DFT results

Task: estimate the r2SCAN result for the interface between ZrGe₂ and 6H-SiC (000-1).
Answer: energy per unit interface area 1.53 J/m2

Task: estimate the HSE06 result for InPtZr₆ in Pm-3.
Answer: VRH Poisson's ratio 0.312, longitudinal acoustic velocity (polycrystalline average) 4.643 km s⁻¹, polycrystalline shear wave velocity 2.425 km s⁻¹ and Debye temperature from elastic constants 292.0 K

Q: What does PBEsol give for Cu₆PbSe₈W in F-43m?
A: The E_form is -0.24 eV atom⁻¹.

Q: What does r2SCAN+U give for F₆Rb₂W in P-3m1?
A: The mean net atomic charge of Rb from Bader analysis is 0.93 e, the mean net atomic charge of W from Bader analysis is 2.72 e and the mean net atomic charge of F from Bader analysis is -0.76 e.